DFT results

formula & symmetry & method & result \\
\hline
orthorhombic MoO$_{12}$Re$_{3}$ & Pmmm & DFT-r2SCAN & average DOS within approximately ±0.4 eV of the Fermi level 0.191 states/eV per atom \\
orthorhombic AcHf$_{2}$LiN$_{4}$ & Cmcm & DFT-r2SCAN & electron band mass 0.36 m_e \\